First-principles data

r2SCAN+rVV10 gives Ta6TiW5 (space group Immm) a unit cell volume (Z = 2) of 402.2 Å³.
r2SCAN+rVV10 predicts that Ni3Ga2Sb4 (space group P-3m1) has a unit cell volume (72 atoms) of 1391 Å³ and a volume per atom of 19.32 Å³.
PET-MAD-S 1.6 (machine-learned potential) predicts that GeRuTi (space group P4/nmm) has a unit cell volume (6 atoms) of 96.88 Å³.
DFT (r2SCAN) gives Au10Ba7Mg2 (space group Immm) a unit cell volume (38 atoms) of 1142 Å³.